Formula & Symmetry & Case & Functional & Result \\
\hline
AlBaHSi & P3m1, No. 156 & T = 600 K & r2SCAN meta-GGA & κ$_{ph}$ 5.2 W/(m K); monoisotopic lattice thermal conductivity 5.3 W/(m K); lattice thermal conductivity at a grain size of 100 nm 3.4 W/(m K); thermal diffusivity of the lattice 3.0 mm²/s; volumetric heat capacity at constant volume 1.73 MJ/(m³ K); heat-capacity-weighted anharmonic phonon linewidth as a percentage of frequency 2.9 \\
CaY4S7 & Cm & at 300 K & r2SCAN meta-GGA & κ$_{ph}$ 1.5 W/(m K); monoisotopic lattice thermal conductivity 1.5 W/(m K); lattice thermal conductivity at a grain size of 100 nm 1.3 W/(m K); thermal diffusivity of the lattice 0.92 mm²/s; volumetric heat capacity at constant volume 1.65 MJ/(m³ K); heat-capacity-weighted anharmonic phonon linewidth as a percentage of frequency 4.4 \\
B$_{2}$MgMnO$_{5}$ & P-1, No. 2 & T = 600 K & r2SCAN+U & κ$_{ph}$ 2.9 W/(m K); monoisotopic lattice thermal conductivity 2.9 W/(m K); lattice thermal conductivity at a grain size of 100 nm 2.5 W/(m K); thermal diffusivity of the lattice 0.82 mm²/s; volumetric heat capacity at constant volume 3.50 MJ/(m³ K); heat-capacity-weighted anharmonic phonon linewidth as a percentage of frequency 4.6 \\
CaCuGe2O6 & P21/c & at 300 K & r2SCAN meta-GGA & phonon thermal conductivity along the a axis 3.3 W/(m K); lattice contribution to the b-axis thermal conductivity 3.1 W/(m K); LTC along the c-axis 4.2 W/(m K) \\
NSbSr$_{4}$Te & Cmcm, No. 63 & T = 600 K & r2SCAN+rVV10 & phonon thermal conductivity along the a axis 1.2 W/(m K); lattice contribution to the b-axis thermal conductivity 0.67 W/(m K); LTC along the c-axis 1.2 W/(m K) \\
CuS$_{2}$Y & Pnma, No. 62 & T = 300 K & r2SCAN meta-GGA & phonon thermal conductivity along the a axis 1.8 W/(m K); lattice contribution to the b-axis thermal conductivity 2.0 W/(m K); LTC along the c-axis 1.5 W/(m K) \\
Ca5Ge3O11 & P-1 & at 300 K & r2SCAN meta-GGA & phonon thermal conductivity along the a axis 2.2 W/(m K); lattice contribution to the b-axis thermal conductivity 2.2 W/(m K); LTC along the c-axis 1.5 W/(m K) \\
BaCuErS$_{3}$ & Cmcm, No. 63 & T = 300 K & r2SCAN meta-GGA & phonon thermal conductivity along the a axis 4.2 W/(m K); lattice contribution to the b-axis thermal conductivity 1.9 W/(m K); LTC along the c-axis 2.5 W/(m K) \\